Simulation summary

LaRh2B2C (space group I4/mmm), (112) surface
functional: DFT-r2SCAN
work function Φ: 3.9 eV

C6H16O4SSn (space group P-1), electrons
functional: HSE06 + spin-orbit coupling
maximum PF/τ at 300 K: 3.8 ×10¹⁰ W/(m K² s)
maximum PF/τ at 600 K: 9.4 ×10¹⁰ W/(m K² s)
maximum PF/τ at 900 K: 13 ×10¹⁰ W/(m K² s)

orthorhombic Sc$_3$AgGa (space group Cmcm)
functional: DFT-r2SCAN
number of electrons outside the atoms per formula unit: 0.28

SrCa3Pt (space group Cmmm)
functional: DFT-r2SCAN
net magnetization: 0.0 μ_B/atom

monoclinic SrNiRuO$_6$ (0 2 1) (space group C2), top layer O, then O and Ni, from the bulk band edges
functional: DFT-HSE06
valence band maximum below the vacuum level: 7.1 eV

rhombohedral BaPd(PO$_4$)$_2$ (space group R$\bar{3}$), at 600 K
functional: DFT-r2SCAN
frequency at which the normalised accumulated lattice thermal conductivity for 100 nm crystallites reaches 50%: 71 cm^-1
frequency at which the normalised accumulated lattice thermal conductivity for 100 nm crystallites reaches 90%: 305 cm^-1

Sc$_x$Ta$_{1-x}$CoGe (x = 0.25) (space group Pnma), random-alloy phase
functional: DFT-r2SCAN
ΔH$_{mix}$: 15.3 meV per atom
interaction parameter of mixing Ω$_{mix}$: 0.245 eV per shared site
mass per unit volume: 10.9 g/cc
relative volume deviation from Vegard's law: -0.2 %

tetragonal CaFe$_2$AsP (space group I4mm)
functional: DFT-r2SCAN
MFA critical temperature T$_c$: 523 K
Curie-Weiss temperature θ$_{CW}$: -1120 K
magnon band width: 415 meV
highest magnon speed: 110 km s⁻¹
minimum spin-wave velocity: 52 km s⁻¹

monoclinic Ba$_2$Ag$_2$HfSe$_5$ (space group C2/m)
functional: HSE06 + spin-orbit coupling
intrinsic σ/τ along the most conductive axis at 600 K: 0.0021 ×10¹⁸ per Ω m s
intrinsic σ/τ along the most conductive axis at 900 K: 0.059 ×10¹⁸ per Ω m s
σ$_2$/τ (undoped, 600 K): 0.00059 ×10¹⁸ per Ω m s
σ$_2$/τ (undoped, 900 K): 0.015 ×10¹⁸ per Ω m s
σ/τ (no doping, third principal direction, T = 600 K): 0.00042 ×10¹⁸ per Ω m s
σ/τ (no doping, third principal direction, T = 900 K): 0.012 ×10¹⁸ per Ω m s

tetragonal Hf$_2$Ni$_2$Pt (space group P4/mbm)
functional: DFT-r2SCAN
energy width ΔE of the hyperbolic window: 0.00 eV
⟨ε$_2$^inter⟩ (800–2500 nm): 39

monoclinic W$_2$Mo$_3$S$_{10}$ (space group Cm)
functional: SevenNet-0+D3(BJ) (machine-learned potential)
remark: without LO-TO splitting
highest-frequency Γ mode without LO–TO splitting: 414 cm^-1

LuMgCrS4 (space group Imma)
functional: Boltzmann equation in r2SCAN
Wigner coherence term as a fraction of the total lattice thermal conductivity at 300 K (r2SCAN, Boltzmann transport): 1.89 %
average phonon broadening relative to mode frequency at 300 K from the BTE with the r2SCAN functional: 0.89 %